First-principles data

[HSEsol] AgInTe2 in I-42d: conventional cell volume = 525.1 Å³, number of formula units Z = 4
[r²SCAN] Fe3B in P42/n: volume of the unit cell (32 atoms) = 315.8 Å³
[optB88-vdW] L10 AuCu in P4/mmm: unit-cell volume (2 atoms) = 30.22 Å³
[GGA-PBEsol] FePt3 in P4/mmm: unit cell volume (Z = 1) = 57.10 Å³, volume per atom = 14.28 Å³
[r²SCAN] ZrNi3Au2 in R3m: volume of the conventional unit cell (hexagonal axes) = 257.9 Å³, number of atoms in the cell = 18
[rev-vdW-DF2] Ga2GeSe in I-42d: volume of the unit cell = 391.0 Å³, number of formula units Z = 4, volume per atom = 24.44 Å³
[r2SCAN+U] Mn2VWO6 in P1: conventional cell volume = 110.4 Å³, number of formula units Z = 1
[r²SCAN] KTb3Ni8As8 in P4/mmm: cell volume (20 atoms) = 339.0 Å³
[r²SCAN] Heusler Rh2MnSn: unit-cell volume (Z = 4) = 244.5 Å³
[GGA-PBEsol] Al47PbSi16 in I4/mmm: unit cell volume (Z = 2) = 2033 Å³
[GGA-PBEsol] Rh2AgCu3 in P4/mmm: unit cell volume (6 atoms) = 78.29 Å³
[BEEF-vdW] Nb2CrCo in P4/mmm: cell volume (4 atoms) = 58.42 Å³
[r²SCAN] Ni3Si5As in Imm2: unit cell volume = 246.2 Å³, number of atoms in the cell = 18
[GGA-PBEsol] SrCaHf2O6 in P4/mmm: volume of the conventional unit cell = 135.7 Å³, number of formula units Z = 1
[r²SCAN] BaSrYVO6 in I-4: unit cell volume (Z = 2) = 273.5 Å³
[MACE-MPA-0 (machine-learned potential)] Cu2SnGeO6 in R3: unit cell volume (hexagonal axes) = 328.7 Å³, number of formula units Z = 3
[rev-vdW-DF2] La3LuSe6 in Pnnm: conventional cell volume = 1076 Å³, number of atoms in the cell = 40
[vdW-DF-cx] HgF2 in P4/nmm: conventional cell volume (Z = 2) = 81.54 Å³
[r2SCAN+rVV10] Sm2(O2)(SeO3)2·2H2O in P21/c: volume of the conventional unit cell (36 atoms) = 451.4 Å³
[r²SCAN] Mg5Pd4Cu in P4/mmm: unit cell volume = 156.1 Å³, number of formula units Z = 1, volume per atom = 15.61 Å³
[GGA-PBEsol] K5LiSe3 in P-62m: cell volume = 310.8 Å³, number of atoms in the cell = 9
[r²SCAN] Ga2AlNAs2 in I-4m2: unit cell volume = 222.4 Å³, number of formula units Z = 2
[PBE+U] Li3FeB3O7 in P-1: cell volume V = 280.3 Å³, number of formula units Z = 2
[r²SCAN] La3Zn2Ge in P-3m1: unit cell volume (Z = 1) = 159.1 Å³
[PET-OMat-S (machine-learned potential)] HfZrTi2C2N2 in C2/m: unit cell volume = 358.5 Å³, number of formula units Z = 4
[r²SCAN] MgB2O(OH)6 in P42/n: unit cell volume (64 atoms) = 470.4 Å³, volume per atom = 7.350 Å³
[PBE0-1/3] Li9NTe3 in Pm-3m: unit-cell volume (13 atoms) = 220.3 Å³
[r2SCAN+rVV10] LiAg2SbSe4 in I-4: unit-cell volume = 418.6 Å³, number of formula units Z = 2
[r2SCAN+U] RaBaFe4O8 in P312: unit cell volume (Z = 1) = 232.4 Å³
[r²SCAN] InAl2BSb4 in P3m1: cell volume V = 224.7 Å³, number of formula units Z = 1, volume per atom = 28.08 Å³
[GGA-PBEsol] α-La2WO6: unit cell volume (Z = 6) = 798.3 Å³
[r2SCAN+D4] CdAl4As2P2S in Pm: conventional cell volume = 440.0 Å³, number of formula units Z = 2